DFT results

Formula  Symmetry  Functional  Result
strontium neodymium copper sulfide (SrNdCuS$_{3}$)  No. 62  r2SCAN  C$_{44}$ 37.5 GPa; C$_{55}$ 26.9 GPa; C$_{66}$ 34.1 GPa
iron aluminum oxide (Fe$_{2}$AlO$_{4}$)  No. 91  r2SCAN+U  J$_{s}$ 0.16 T